First-principles data

YInAl₂N₄ in I-4 by PET-OMAD-S (machine-learned potential) => lowest optical phonon at the zone centre (negative if imaginary) 145.1 cm⁻¹, mean linear thermal expansion coefficient at 300 K 4.162 10⁻⁶/K, mean Grüneisen parameter at 300 K 0.840, heat capacity at constant pressure at 300 K 143.84 J/(mol K), entropy at 298.15 K 136.96 J/(mol K)
Zr₈FeCoZn₂ in I4/mmm by PBEsol+DMFT => electronic heat capacity coefficient γ 36.80 mJ/(mol K²)
DyCo₂Si₂ in I4/mmm by DFT-r2SCAN => vibrational entropy (50 K) 7.0 J/(mol K), vibrational entropy (100 K) 30.5 J/(mol K), vibrational entropy (200 K) 81.0 J/(mol K), vibrational entropy (298 K) 121.5 J/(mol K), vibrational entropy (600 K) 202.0 J/(mol K), vibrational entropy (1000 K) 264.0 J/(mol K)
HfZr₃Co₂ in Fmm2 by DFT-r2SCAN => energy above hull 68 meV/atom, cohesive energy 5.66 eV/atom, states at Fermi level 0.79 per eV per atom, unenhanced Sommerfeld coefficient 11.10 mJ/(mol K²), density 8.55 g/cm³, formation energy with spin-orbit coupling -0.180 eV/atom
Sr₂Ir₃Al₉ in C2/c by DFT-r2SCAN => energy above hull 9 meV/atom, cohesive energy 4.82 eV/atom, states at Fermi level 0.35 per eV per atom, unenhanced Sommerfeld coefficient 11.5 mJ/(mol K²), density 6.68 g/cm³, formation energy with spin-orbit coupling -0.723 eV/atom
TiCo₆Ga₅ in Cmmm by DFT-r2SCAN => energy above hull 5 meV/atom, cohesive energy 4.23 eV/atom, states at Fermi level 0.28 per eV per atom, unenhanced Sommerfeld coefficient 7.8 mJ/(mol K²), density 8.74 g/cm³
CsLiRu₂O₈ in C2/m by DFT-r2SCAN => energy above hull 42 meV/atom, cohesive energy 4.33 eV/atom, states at Fermi level 0.61 per eV per atom, unenhanced Sommerfeld coefficient 17.2 mJ/(mol K²), density 3.72 g/cm³
Sc₂Mn₁₇C₂ in C2/m by DFT-r2SCAN => energy above hull 77 meV/atom, cohesive energy 3.77 eV/atom, states at Fermi level 0.60 per eV per atom, unenhanced Sommerfeld coefficient 29.6 mJ/(mol K²), density 5.94 g/cm³
SrMgPtGa₂ in Imm2 by DFT-r2SCAN => energy above hull 53 meV/atom, cohesive energy 3.66 eV/atom, states at Fermi level 0.54 per eV per atom, unenhanced Sommerfeld coefficient 6.40 mJ/(mol K²), density 6.94 g/cm³, formation energy with spin-orbit coupling -0.676 eV/atom
NiIrF₆ in P-31c by r2SCAN+U => vibrational entropy (50 K) 12.8 J/(mol K), vibrational entropy (100 K) 47.2 J/(mol K), vibrational entropy (200 K) 120.0 J/(mol K), vibrational entropy (298 K) 180.0 J/(mol K), vibrational entropy (600 K) 304.8 J/(mol K), vibrational entropy (1000 K) 403.2 J/(mol K)
Sr₂SnBi₂ in P4/mbm by r2SCAN+rVV10 => energy above hull 86 meV/atom, cohesive energy 3.22 eV/atom, states at Fermi level 0.56 per eV per atom, unenhanced Sommerfeld coefficient 6.55 mJ/(mol K²), density 6.92 g/cm³, formation energy with spin-orbit coupling -0.732 eV/atom
RbVTe₃ in C222₁ by PBEsol+DMFT => electronic heat capacity coefficient γ 4.010 mJ/(mol K²)
Mg6RhGa12 in R-3 by DFT-r2SCAN => energy above hull 113 meV/atom, cohesive energy 2.75 eV/atom, states at Fermi level 0.31 per eV per atom, unenhanced Sommerfeld coefficient 13.9 mJ/(mol K²), density 5.28 g/cm³
MnPd₂Cu₂Au in Pmc2₁ by DFT-r2SCAN => energy above hull 51 meV/atom, cohesive energy 4.01 eV/atom, states at Fermi level 0.28 per eV per atom, unenhanced Sommerfeld coefficient 3.90 mJ/(mol K²), density 11.52 g/cm³, formation energy with spin-orbit coupling -0.239 eV/atom
Ti2RhPd2 in Cmcm by DFT-r2SCAN => energy above hull 14 meV/atom, cohesive energy 5.30 eV/atom, states at Fermi level 0.61 per eV per atom, unenhanced Sommerfeld coefficient 7.25 mJ/(mol K²), density 9.08 g/cm³
Ta₃Ti₃Ir₂ in R32 by PBEsol+DMFT => electronic heat capacity coefficient γ 13.032 mJ/(mol K²)